Bi4In2S9 [P-3c1]
functional: Boltzmann equation in r2SCAN+rVV10
share of the lattice thermal conductivity that is tunnelling between modes at 300 K by the Boltzmann equation in r2SCAN: 33.73 %
ratio of the best direction's lattice thermal conductivity to the worst's at 300 K by the Boltzmann equation in r2SCAN: 1.18
lattice thermal conductivity in its worst direction at 300 K by the Boltzmann equation in r2SCAN: 1.22 W/(m K)
mean width of the phonons, as a share of their frequency, at 300 K by the Boltzmann equation in r2SCAN: 5.39 %
mean lattice thermal conductivity at 300 K by the Boltzmann equation in r2SCAN: 1.29 W/(m K)

La₄Ti₃O₁₂ [R3̄, rhombohedral]
functional: Boltzmann equation in r2SCAN
share of the lattice thermal conductivity that is tunnelling between modes at 300 K by the Boltzmann equation in r2SCAN: 23.44 %
ratio of the best direction's lattice thermal conductivity to the worst's at 300 K by the Boltzmann equation in r2SCAN: 1.09
lattice thermal conductivity in its worst direction at 300 K by the Boltzmann equation in r2SCAN: 2.65 W/(m K)
mean width of the phonons, as a share of their frequency, at 300 K by the Boltzmann equation in r2SCAN: 3.28 %
mean lattice thermal conductivity at 300 K by the Boltzmann equation in r2SCAN: 2.80 W/(m K)

Mg3V2O8 [Cmce]
functional: Boltzmann equation in r2SCAN
share of the lattice thermal conductivity that is tunnelling between modes at 300 K by the Boltzmann equation in r2SCAN: 6.21 %
ratio of the best direction's lattice thermal conductivity to the worst's at 300 K by the Boltzmann equation in r2SCAN: 1.22
lattice thermal conductivity in its worst direction at 300 K by the Boltzmann equation in r2SCAN: 8.66 W/(m K)
mean width of the phonons, as a share of their frequency, in r2SCAN at 300 K: 1.4 %
mean lattice thermal conductivity in r2SCAN at 300 K: 9.52 W/(m K)

CuHg2AlTe4 [Pmn21]
functional: Boltzmann equation in r2SCAN
share of the lattice thermal conductivity that is tunnelling between modes at 300 K by the Boltzmann equation in r2SCAN: 7.04 %
mean width of the phonons, as a share of their frequency, at 300 K by the Boltzmann equation in r2SCAN: 4.31 %
mean lattice thermal conductivity at 300 K by the Boltzmann equation in r2SCAN: 1.15 W/(m K)
mean lattice thermal conductivity in r2SCAN at 300 K in grains of 20 nm: 0.458 W/(m K)

strontium tantalum gallium silicate [P321, trigonal]
functional: Boltzmann equation in r2SCAN
share of the lattice thermal conductivity that is tunnelling between modes at 300 K by the Boltzmann equation in r2SCAN: 27.00 %
ratio of the best direction's lattice thermal conductivity to the worst's at 300 K by the Boltzmann equation in r2SCAN: 1.64
lattice thermal conductivity in its worst direction at 300 K by the Boltzmann equation in r2SCAN: 1.41 W/(m K)
mean width of the phonons, as a share of their frequency, in r2SCAN at 300 K: 2.9 %
mean lattice thermal conductivity at 300 K by the Boltzmann equation in r2SCAN: 1.71 W/(m K)

Cu₂ZnSiSe₃S [Cm, monoclinic]
functional: Boltzmann equation in r2SCAN
share of the lattice thermal conductivity that is tunnelling between modes at 300 K by the Boltzmann equation in r2SCAN: 2.06 %
ratio of the best direction's lattice thermal conductivity to the worst's at 300 K by the Boltzmann equation in r2SCAN: 1.04
lattice thermal conductivity in its worst direction at 300 K by the Boltzmann equation in r2SCAN: 5.21 W/(m K)
mean width of the phonons, as a share of their frequency, at 300 K by the Boltzmann equation in r2SCAN: 2.41 %
mean lattice thermal conductivity at 300 K by the Boltzmann equation in r2SCAN: 5.28 W/(m K)